Computed values

BaAg$_2$O$_2$(103) in #141 by r²SCAN -> surface energy 0.71 J/m2
KCaBrI$_2$(010) in #11, 6.9 Å thin film by GGA-PBEsol -> surface energy 0.23 J/m2
La2NiIrO6 in P21/c, (010) surface, ending in 2 O over La by r²SCAN -> surface energy 1.40 J/m2
α-tin(110) in #227, outermost layer Sn, subsurface Sn by r²SCAN -> surface energy 0.72 J/m2 [measured: Sn (I41/amd): mean surface energy 0.68 J/m² (at the melting point)]